Computed values

Crystal, Space group, Functional, Result
U3Rh4Sn13, Pm-3n, r2SCAN, "sizes of spin moments (with spin-orbit coupling, U) 2.55 μB"
K2NpTaO6, Fm-3m, r2SCAN+U, "sizes of spin moments (with spin-orbit coupling, Np) 1.70 μB"
MgNpO4, Cmmm, r2SCAN+U, "sizes of spin moments (with spin-orbit coupling, Np) 0.87 μB"
Sr2IrPt3As4, P-4m2, r2SCAN, "sizes of spin moments (with spin-orbit coupling, Ir) 0.15 μB; net spin moment (with spin-orbit coupling) 0.24 μB per formula unit"
CsGdMnTe3, Cmcm, r2SCAN+rVV10, "sizes of spin moments (with spin-orbit coupling, Gd) 7.00 μB; sizes of spin moments (with spin-orbit coupling, Mn) 4.27 μB"
ThFeAsN, P4/nmm, r2SCAN, "sizes of spin moments (with spin-orbit coupling, Fe) 2.89 μB"
CH6O8P2Pu, P21/c, r2SCAN+rVV10, "sizes of spin moments (with spin-orbit coupling, Pu) 3.39 μB; net spin moment (with spin-orbit coupling) 3.84 μB per formula unit"